HISS run on cubic Ag7Nb [Fm-3m, no. 225] finished: calculated band gap = 0.00 eV